DFT results

Ni2Si on AlSb(110) by r²SCAN → specific interface energy γi 0.85 J/m^2
ScPt3 on top of BeTe(110) by r²SCAN → specific interface energy γi 0.71 J/m^2
CuAl2 on top of Si(001) by r²SCAN → specific interface energy γi 1.04 J/m^2
Ru2Si on top of Si(001), with segregated Er by r²SCAN → specific interface energy γi -0.50 J/m^2
TaNi3 on top of 3C-SiC(110) by r²SCAN → specific interface energy γi 2.01 J/m^2
LaOs2 on top of InGaAs2(110) by r²SCAN → specific interface energy γi -1.16 J/m^2
ZrOs on top of diamond(110) by r²SCAN → specific interface energy γi 3.50 J/m^2
WB2 on top of 6H-SiC(0001) by r²SCAN → specific interface energy γi 1.28 J/m^2
Hf2Pd on top of AlGaAs2(001) by r²SCAN → specific interface energy γi 0.42 J/m^2
PtSi on Si(001), with segregated F by r²SCAN → specific interface energy γi 0.01 J/m^2
RhGa on top of SiGe(001) by r²SCAN → specific interface energy γi 0.58 J/m^2
ZrRuSi on top of GaN(10-10) by r²SCAN → specific interface energy γi 1.35 J/m^2
LaIr5 on top of c-BN(001) by r²SCAN → specific interface energy γi 3.57 J/m^2
ScB2 on top of Si(110) by r²SCAN → specific interface energy γi 1.16 J/m^2
Sb on top of ZnTe(001) by r²SCAN → specific interface energy γi 0.639 J/m^2
Ca on top of BeTe(001) by r²SCAN → specific interface energy γi -2.33 J/m^2